Formula; Space group; Method; Remark; Total magnetic moment per formula unit [μB]
BaReF6; R-3; r²SCAN+rVV10; other calculations of this phase find no net moment; 3.00
AlCd2AgTe4; I-42m, #121; r²SCAN+rVV10; -; 0.00
CuPt-type Ga2SbAs; -; r2SCAN; -; 0.00
Ga3Ni2; Cm, #8; r2SCAN; -; 0.00